Calculations on Cu2Au5 [C2/c] with DFT (r2SCAN) yield a maximum ρλ over the transport axes of 11.2 ×10⁻¹⁶ Ω m².
With DFT (r2SCAN), we obtain for Sc2Rh4Ir2C [I4/mmm] a maximum ρλ over the transport axes of 10.9 ×10⁻¹⁶ Ω m².
With DFT (r2SCAN), we obtain for NaRhBi [P4/nmm] a maximum ρλ over the transport axes of 19.6 ×10⁻¹⁶ Ω m².
With DFT (r2SCAN), we obtain for Mo2Rh4Pt3 [C2/m] a maximum ρλ over the transport axes of 14.7 ×10⁻¹⁶ Ω m².
Calculations on CoPdSb [P4/nmm] with DFT (r2SCAN) yield a maximum ρλ over the transport axes of 39.3 ×10⁻¹⁶ Ω m².
With DFT (r2SCAN), we obtain for Sr2RhIr3Si4 [P-4m2] a maximum ρλ over the transport axes of 61.2 ×10⁻¹⁶ Ω m².
With DFT (r2SCAN), we obtain for Mo2C [Pbcn] a maximum ρλ over the transport axes of 14.0 ×10⁻¹⁶ Ω m².
With DFT (r2SCAN), we obtain for Ti6MoFe5 [Immm] a maximum ρλ over the transport axes of 12.3 ×10⁻¹⁶ Ω m² and a transport spin polarization of -26 %.
With DFT (r2SCAN), we obtain for EuYRh2B2N2 [P4mm] a maximum ρλ over the transport axes of 30.7 ×10⁻¹⁶ Ω m² and a transport spin polarization of -40 %.
With DFT (r2SCAN), we obtain for Sc2Pd3Ga5 [Cmc2_1] a maximum ρλ over the transport axes of 54.2 ×10⁻¹⁶ Ω m².
With DFT (r2SCAN), we obtain for Sr8Cu2Au [C2/m] a maximum ρλ over the transport axes of 39.5 ×10⁻¹⁶ Ω m².
Calculations on Ti2S3 [P-31c] with DFT (r2SCAN) yield a maximum ρλ over the transport axes of 91.8 ×10⁻¹⁶ Ω m².
With DFT (r2SCAN), we obtain for Sc2Rh5Si3 [Cmc2_1] a maximum ρλ over the transport axes of 169 ×10⁻¹⁶ Ω m².
Calculations on SrAlSi [P6_3/mmc] with DFT (r2SCAN) yield a maximum ρλ over the transport axes of 38.5 ×10⁻¹⁶ Ω m².
Calculations on Sn3As2Te6 [P-3] with r2SCAN+rVV10 yield a maximum ρλ over the transport axes of 294 ×10⁻¹⁶ Ω m².
With DFT (r2SCAN), we obtain for ZrRhGa5 [P4/mmm] a maximum ρλ over the transport axes of 24.9 ×10⁻¹⁶ Ω m².